Computed values

| formula | functional | remark | result |
|---|---|---|---|
| I41/amd NbBO4(110) on I4/mmm Ba2ZrO4(001) | r²SCAN+rVV10 | - | work of separation 0.28 J/m²; shortest distance across 2.88 Å; interface dipole 1.61 eV |
| YN(100) with an Al(111) overlayer | r²SCAN+rVV10 | this method failed a lab check: work of separation | work of separation 1.41 J/m² |
| SiB₃(110) with a Cu₂MgSiSe₄(010) overlayer | r²SCAN+rVV10 | - | work of separation 1.19 J/m²; shortest distance across 2.02 Å; interface dipole 0.24 eV |
| TiO(001) with a Pt(100) overlayer, coincidence cell 3 | r²SCAN+rVV10 | - | work of separation 4.63 J/m²; shortest distance across 2.36 Å; contact potential 2.94 eV |